Simulation summary

Q: What does r²SCAN give for Hf6PdGa2 (P-62m, No. 189)?
A: The plasma frequency is 3.75 eV, the rms Fermi velocity is 3.88 ×10⁵ m/s, the resistivity times mean free path is 15.0 ×10⁻¹⁶ Ω m², the lowest plasma frequency is 1.77 eV, the highest plasma frequency is 5.99 eV and the resistivity times mean free path along best axis is 6.41 ×10⁻¹⁶ Ω m².